| crystal | symmetry | case | functional | remark | result |
|---|---|---|---|---|---|
| CGe4Si5 | I-4 | vanadium substitutional on silicon (next to 1 C), substitution level 1/15 | mTASK | - | total spin magnetic moment of the cell 1 μ_B; largest single-site spin moment (m_max) 1.735 μ_B |
| cubic dimagnesium germanide | - | rhodium substitutional on magnesium, 6.25% Rh doping | PBE0 | doubtful | total spin magnetic moment of the cell 0.250 μ_B; largest single-site spin moment (m_max) 0.154 μ_B |
| AuPt9V2 | P4/mmm | nickel substitutional on platinum (site 4 of 4), substitution level 1/18 | DFT-PBEsol | doubtful | total spin magnetic moment of the cell 1.135 μ_B |
| AgKPRb | P21/m | neutral phosphorus monovacancy, supercell of 32 atoms | DFT-r2SCAN | doubtful: the moment doesn't fit the electron count, so bands are partly filled on this k-mesh | total spin magnetic moment of the cell 0.585 μ_B; largest single-site spin moment (m_max) 0.023 μ_B |
| Al6AsP3Sb2 | P3m1 | mercury substitutional on aluminum (site 4 of 6), substitution level 1/18 | PBEsol+D3(BJ) | doubtful | total spin magnetic moment of the cell 0.350 μ_B; largest single-site spin moment (m_max) 0.033 μ_B |
| orthorhombic InS | Pnnm | Nb substituting for In, 1 in 16 | DD-RSH-CAM | doubtful | total spin magnetic moment of the cell 2 μ_B; largest single-site spin moment (m_max) 1.107 μ_B |
| I4STl6 | P4/mnc | neutral thallium monovacancy (site 1 of 2), supercell of 44 atoms | BEEF-vdW | doubtful: the moment doesn't fit the electron count, so bands are partly filled on this k-mesh | total spin magnetic moment of the cell 0.749 μ_B; largest single-site spin moment (m_max) 0.152 μ_B |
| kyanite (Al2O5Si) | - | indium substitutional on silicon (site 1 of 2), substitution level 1/4 | rSCAN | - | total spin magnetic moment of the cell 1 μ_B; largest single-site spin moment (m_max) 0.413 μ_B |